Computed values

r2SCAN with HSE06 band edges gives a Hf3Co/amorphous HfO2 stack (remark: a learned potential made the glass; doubtful) a φ_Bp of 4.37 eV.
r2SCAN gives a (101) slab of tetragonal YFe2Ge2 (I4/mmm) (terminated by Y over Fe and, on the other side, terminated by Fe over Ge) a mean E_surf of 1.65 J m⁻² and a mean direction-averaged surface stress (tensile positive) of -0.2 N/m.
r2SCAN predicts that tetragonal VMnPd6 (P4/mmm) has an average Bader charge of V of 1.30 e, an average Bader charge of Mn of 0.97 e and an average Bader charge of Pd of -0.38 e.
r2SCAN predicts that wolframite-type zinc molybdenum oxide has an E_f of -2.0 eV/atom. Experiment gives ZnMoO4 (P-1) a formation enthalpy of -1139.7 kJ/mol.
HSE06 gives rhombohedral CdAlSbTe (R3m) a hole Fermi surface complexity factor (HSE06) of 1.0, a smallest principal hole effective mass (HSE06) of 0.25 m_e, a HSE06-calculated hole mass m_h along the highest-mass direction of 1.01 m_e, a smallest HSE06-calculated vertical energy distance from the hole band to the next band near the VB edge of 0.10 eV, an assured hole complexity factor calculated with the HSE06 hybrid functional of 1.0 and an assured hole DOS mass m_dh calculated with the HSE06 hybrid functional of 0.34 m_e.
r2SCAN gives the (0001) surface of Cr3Nb9S16 (P-3m1) (remark: on (0001), next to Nb) an activation barrier E_a for dissociative adsorption of CH4(g) calculated with the r2SCAN functional of 0.25 eV, an energy barrier for CH4 dissociation from the molecularly adsorbed state (r²SCAN) of 0.68 eV, a r2SCAN transition-state energy for CH4 dissociation of 0.25 eV and a r²SCAN co-adsorption energy of adjacent CH4 fragments of -0.49 eV.
LDA predicts that monoclinic Hf2IrPdSi2 (P2_1/c) ((2,2) superlattice) has a D(E) averaged from about 0.4 eV below to about 0.4 eV above E_F of 0.462 states/eV per atom.
r2SCAN with HSE06 band edges gives a missing selenium atom (v_Se) in orthorhombic CuInZrSe3 (Cmcm) (8f site, fractional coordinates 0, 0.37, 0.05) (remark: further charges may be stable) a (+2/0) transition level above the valence band of 0.47 eV and a (+2/0) transition level below the conduction band of 0.32 eV.
r2SCAN predicts that orthorhombic LaAgIn2 (Cmcm) has a 5s-projected electron count per In site in the occupied bands of 1.1, an occupied In 5s band centre relative to E_F of -5.79 eV, a 5p-projected electron count per In site in the occupied bands of 2.2 and an occupied In 5p band centre relative to E_F of -2.51 eV.
r2SCAN predicts that tetragonal Ti4NiRu (P4/mmm) has a Ti 3d PDOS at E_F (states/eV/Ti atom) of 0.76, a Ni 3d PDOS at E_F (states/eV/Ni atom) of 0.43 and a Ru 4d PDOS at E_F (states/eV/Ru atom) of 0.30.
HSE06 predicts that Cl_i migration in rutile titanium(IV) oxide (+1 charge state) (remark: r2SCAN's value in the smaller cell, where this and the later corrections are taken, differs from the larger cell's by 0.20 eV; this method missed its lab check) has a migration barrier along [0 0 1] of 0.90 eV.
r2SCAN predicts that tetragonal Sm5Ir3 (P4/ncc) (remark: 4f moments left out) has a magnetic moment per atom of 0.0 μB per atom.